First-principles data

formula & symmetry & functional & interband part of Im ε(ω) at a photon energy of 3 eV & interband part of Im ε(ω) at a photon energy of 5 eV \\
\hline
YRh2Pd3 & Cmmm & DFT (r2SCAN) & 12 & 6.6 \\